InAu2Y3 in P4/mmm, tetragonal / vdW-DF-cx / unit-cell volume (Z = 1): 141.1 Å³
LiAu4 in I4/mmm, tetragonal / DFT (PBEsol) / unit-cell volume: 161.1 Å³ / number of formula units Z: 2 / volume per atom: 16.11 Å³